Simulation summary

When ZrSn₂S₄Se₂ in P3m1 is calculated with HSE06+D3(BJ), the unit cell volume (Z = 1) is 202.0 Å³.